DFT results

With r²SCAN, we obtain for orthorhombic CuLuCa₃ (Cmcm) a unit cell volume of 675.6 Å³, a number of atoms in the cell of 20 and a volume per atom of 33.78 Å³.
With r²SCAN, we obtain for IrAl8 (I4/mmm) a unit-cell volume (Z = 2) of 273.9 Å³.
Calculations on orthorhombic lithium tetrafluoroborate (Cmcm) with r²SCAN yield a volume of the conventional unit cell (Z = 4) of 246.4 Å³ and a volume per atom of 10.27 Å³.
Calculations on TiOsFeAl (F-43m) with PBEsol yield a cell volume V (16 atoms) of 209.5 Å³.